Formula & Space group & Theory & Remark & Result \\
\hline
Ti₃SiC₂ & P6₃/mmc & r2SCAN+D3 & - & total magnetic moment 0.00 μB/formula unit \\
UNi₂Al₃ & P6/mmm & PBEsol+SOC & not the ground state; doubtful & net moment per formula unit 1.00 μB \\
Sb(ClO₂)Cl₂ & C2/c & r2SCAN+D4 & - & net moment 0.00 μB/formula unit \\
Li₃Ni₂Co₂O₈ & P1̄ & r2SCAN+U & - & magnetic moment per formula unit 1.00 μB \\
Mn₂Fe₃Co₃ & Pmm2 & DFT-LDA & another spin order may be lower & magnetic moment 1.11 μB/formula unit \\
C₁₂H₂₄Cl₄CuN₆O₈S₂ & P1̄ & r2SCAN+rVV10 & - & magnetic moment per formula unit 1.00 μB \\
NiCu₈Ge₃ & P6₃ & r2SCAN meta-GGA & - & total spin moment 0.00 μB per formula unit \\
BeCrO₃ & Pnma & r2SCAN+U & - & net magnetic moment 2.0 μB/formula unit \\
CeNi₂Ga & Pnma & r2SCAN+rVV10 & - & net moment m per formula unit 0.00 μ_B \\
La₃SbS₃ & P2₁3 & r2SCAN+rVV10 & - & magnetic moment per formula unit 0.00 μB \\
Y5Co2Ag2 & P-1 & r2SCAN meta-GGA & - & magnetic moment 0.00 μB/formula unit \\
MgCu2-type HfMo₂ & - & HSE06 hybrid DFT & - & magnetic moment 0.2 μB per formula unit \\
MoFe₄ & I4/m & r2SCAN meta-GGA & doubtful & magnetic moment 8.97 μB per formula unit \\
Zr₃B₄ & Immm & r2SCAN meta-GGA & - & total spin moment 0.24 μB/formula unit \\
MgP₂ & Pa3̄ & r2SCAN meta-GGA & - & net moment 0.00 μB/formula unit \\
Pt3Te8 & R-3 & r2SCAN meta-GGA & - & magnetic moment 0.00 μB/formula unit \\
Tm₂Fe₂Br & P6₃/mmc & r2SCAN meta-GGA & 4f moments left out; the magnetic order is undecided & magnetic moment 0.00 μB per formula unit \\
AsTe2 & C2/m & rev-vdW-DF2 & - & total magnetic moment 0.00 μB per formula unit \\
LiRh₃Co₂O₈ & R3m & r2SCAN meta-GGA & another spin order may be lower & magnetic moment per formula unit 3.99 μB \\
BaHfAl & Pmmn & GGA-PBEsol & - & magnetic moment 0.00 μB per formula unit \\
PdCu6 & R-3m & r2SCAN meta-GGA & - & total magnetic moment per formula unit 0.00 μB \\
CaMgAg2 & Fm-3m & r2SCAN meta-GGA & - & total magnetic moment 0.00 μB/formula unit \\
K5Li5Sb2 & R-3m & r2SCAN meta-GGA & - & total magnetic moment per formula unit 0.00 μB \\
Bi₂Te₂Se & P3̄m1 & rev-vdW-DF2 & - & magnetic moment 0.00 μB/formula unit \\
InPuOTe2 & P4/nmm & r2SCAN+rVV10 & - & total magnetic moment 4.57 μB/formula unit \\
Heusler Ru₂MnSi & - & SCAN & in its own antiferromagnetic order & total magnetic moment 0.00 μB/formula unit \\
RbNbB6O12 & R-3c & r2SCAN+rVV10 & - & net moment 0.00 μB/formula unit \\
Sb₂S₃ & Pna2₁ & r2SCAN+rVV10 & - & total spin moment 0.00 μB/formula unit \\
Nd2Ni3IrP4 & P-4m2 & r2SCAN meta-GGA & 4f moments left out; the magnetic order is undecided & total magnetic moment 0.00 μB per formula unit \\
RhSCl & P6₃mc & r2SCAN meta-GGA & - & magnetic moment 0.00 μB per formula unit \\
Cu₂Sn₂O₅ & P4₂ & r2SCAN+rVV10 & - & total spin moment 0.00 μB per formula unit \\
Ra₄ZrRu₃O₁₂ & R3̄m & r2SCAN meta-GGA & - & total spin moment per formula unit 0.00 μB \\